## ordered WGe0.25Si1.75 (No. 25)
SevenNet-l3i5 (machine-learned potential) results
unit cell volume: 167.4 Å³
number of atoms in the cell: 12

## K2PtF6 (P-3m1)
hybrid DFT (HSE06) results
unit cell volume (Z = 1): 139.1 Å³

## WNbCrN3 (No. 155)
DFT-PBEsol results
unit cell volume (hexagonal axes): 348.4 Å³
number of formula units Z: 6
volume per atom: 9.678 Å³

## NiAs-type NiBi (P63/mmc)
DFT-PBE results
unit cell volume (Z = 2): 79.14 Å³
volume per atom: 19.79 Å³